Simulation summary

Zr4GaC2Sb in P-6m2 / DFT-r2SCAN / N(EF) 0.39 per eV per atom
ZrRhSr2O6 in Fm-3m / DFT-r2SCAN / N(EF) 0.32 per eV per atom
Ga2NiLu in Cmcm / DFT-r2SCAN / N(EF) 0.33 per eV per atom
Bi3Au2 in P2_1/m / r2SCAN+rVV10 / N(EF) 0.43 per eV per atom
CaCuAlGe2 in I-4m2 / DFT-r2SCAN / N(EF) 0.35 per eV per atom
Ga2AuMg5 in Pbam / DFT-r2SCAN / N(EF) 0.31 per eV per atom
Mg2CoRh9 in P4/mmm / DFT-r2SCAN / N(EF) 0.91 per eV per atom
PdY2Si3 in Imm2 / DFT-r2SCAN / N(EF) 0.48 per eV per atom
Ga3Cu4Y2Ge in P-4m2 / DFT-r2SCAN / N(EF) 0.40 per eV per atom
InTiZrN in P-3m1 / DFT-r2SCAN / N(EF) 0.43 per eV per atom
GaZnCuSr in R3m / DFT-r2SCAN / N(EF) 0.55 per eV per atom
Sn2Ir2Ba2B in C2/m / DFT-r2SCAN / N(EF) 0.36 per eV per atom
Cr8Cu3AgSe16 in R3m / DFT-r2SCAN / N(EF) 0.34 per eV per atom
Pt2LuSi2 in I4/mmm / DFT-r2SCAN / N(EF) 0.52 per eV per atom
Sn3Cu8Ca in P3m1 / DFT-r2SCAN / N(EF) 0.28 per eV per atom
C14 Laves phase Os2Gd / DFT-r2SCAN / N(EF) 0.88 per eV per atom